Simulation summary

With r2SCAN, we obtain for Ti2Mn2Ir2ZnAl in P-4m2, #115 a N(EF) including spin-orbit coupling of 0.68 per eV per atom and a cohesive energy per atom with spin-orbit coupling (SOC) of 4.82 eV per atom.
Calculations on C15H13NO3 in P-1, #2 with r²SCAN+rVV10 yield a n(C 2p) per atom summed over filled states of 2.7, a barycentre of the filled part of the C 2p band referenced to the valence band edge Ev of -5.55 eV, a n(H 1s) per atom summed over filled states of 0.7, a barycentre of the filled part of the H 1s band referenced to the valence band edge Ev of -6.23 eV, a n(O 2p) per atom summed over filled states of 4.3 and a barycentre of the filled part of the O 2p band referenced to the valence band edge Ev of -4.82 eV.
Calculations on lanthanum pentaphosphide in P21/m, #11 with GW (G₀W₀@r²SCAN) yield a computed smallest direct gap of 0.76 eV, a quasi-particle pole strength at the valence band top of 0.75, a QP renormalization factor Z_CBM of 0.76, a computed fundamental gap including spin–orbit effects of 0.61 eV and a computed spin-orbit-corrected direct band-gap energy of 0.76 eV.
Calculations on Cs2PoO3 in P-3 with r²SCAN+rVV10 yield an energy spacing of the two uppermost valence bands of 0.05 eV.